Calculated properties

DFT (r2SCAN) predicts that CoNiZnGe [F-43m] has an interband imaginary permittivity ε″ at 3 eV of 12 and an interband imaginary permittivity ε″ at 5 eV of 8.9.
DFT (r2SCAN) predicts that orthorhombic Rh$_2$SiSb [Pmc2$_1$] has an interband imaginary permittivity ε″ at 0.5 eV of 5.4, an interband imaginary permittivity ε″ at 0.75 eV of 7.0, an interband imaginary permittivity ε″ at 1 eV of 11, an interband imaginary permittivity ε″ at 1.25 eV of 13, an interband imaginary permittivity ε″ at 1.5 eV of 15 and an interband imaginary permittivity ε″ at 2 eV of 19.
DFT (r2SCAN) predicts that Hf6In2Al [P-62m] has an interband imaginary permittivity ε″ at 3 eV of 14 and an interband imaginary permittivity ε″ at 5 eV of 8.0.
DFT (r2SCAN) predicts that hexagonal Hf$_3$Nb$_2$Ga$_3$ [P6$_3$/mcm] has an interband imaginary permittivity ε″ at 0.5 eV of 40, an interband imaginary permittivity ε″ at 0.75 eV of 29, an interband imaginary permittivity ε″ at 1 eV of 31, an interband imaginary permittivity ε″ at 1.25 eV of 31, an interband imaginary permittivity ε″ at 1.5 eV of 29 and an interband imaginary permittivity ε″ at 2 eV of 25.
DFT (r2SCAN) predicts that Ca3MgSc3Se8 [R-3m] has an interband imaginary permittivity ε″ at 0.5 eV of 0.19, an interband imaginary permittivity ε″ at 0.75 eV of 0.11, an interband imaginary permittivity ε″ at 1 eV of 1.0, an interband imaginary permittivity ε″ at 1.25 eV of 0.26, an interband imaginary permittivity ε″ at 1.5 eV of 0.14 and an interband imaginary permittivity ε″ at 2 eV of 0.28.
DFT (r2SCAN) gives orthorhombic BaCaAg$_3$ [Cmcm] an interband imaginary permittivity ε″ at 3 eV of 3.8 and an interband imaginary permittivity ε″ at 5 eV of 3.3.
DFT (r2SCAN) gives Ta5Cu4Si4 [I4/m] an interband imaginary permittivity ε″ at 0.5 eV of 48, an interband imaginary permittivity ε″ at 0.75 eV of 42, an interband imaginary permittivity ε″ at 1 eV of 35, an interband imaginary permittivity ε″ at 1.25 eV of 31, an interband imaginary permittivity ε″ at 1.5 eV of 30 and an interband imaginary permittivity ε″ at 2 eV of 20.
DFT (r2SCAN) predicts that hexagonal PrAgSn [P6$_3$mc] has an interband imaginary permittivity ε″ at 0.5 eV of 2.4, an interband imaginary permittivity ε″ at 0.75 eV of 17, an interband imaginary permittivity ε″ at 1 eV of 19, an interband imaginary permittivity ε″ at 1.25 eV of 17, an interband imaginary permittivity ε″ at 1.5 eV of 20 and an interband imaginary permittivity ε″ at 2 eV of 25.
r2SCAN+rVV10 predicts that tetragonal Ba$_2$BiSb$_2$ [P4/mbm] has an interband imaginary permittivity ε″ at 0.5 eV of 18, an interband imaginary permittivity ε″ at 0.75 eV of 23, an interband imaginary permittivity ε″ at 1 eV of 30, an interband imaginary permittivity ε″ at 1.25 eV of 18, an interband imaginary permittivity ε″ at 1.5 eV of 12 and an interband imaginary permittivity ε″ at 2 eV of 15.
r2SCAN+rVV10 predicts that trigonal BaEuCu$_2$Sb$_2$ [P$\bar{3}$m1] has an interband imaginary permittivity ε″ at 3 eV of 8.0 and an interband imaginary permittivity ε″ at 5 eV of 6.5.
DFT (r2SCAN) gives monoclinic Ca$_8$MgAu$_2$ [C2/m] an interband imaginary permittivity ε″ at 3 eV of 2.4 and an interband imaginary permittivity ε″ at 5 eV of 3.2.
DFT (r2SCAN) gives rhombohedral Zn$_7$Ga$_6$ [R$\bar{3}$m] an interband imaginary permittivity ε″ at 0.5 eV of 212, an interband imaginary permittivity ε″ at 0.75 eV of 160, an interband imaginary permittivity ε″ at 1 eV of 115, an interband imaginary permittivity ε″ at 1.25 eV of 85, an interband imaginary permittivity ε″ at 1.5 eV of 49 and an interband imaginary permittivity ε″ at 2 eV of 21.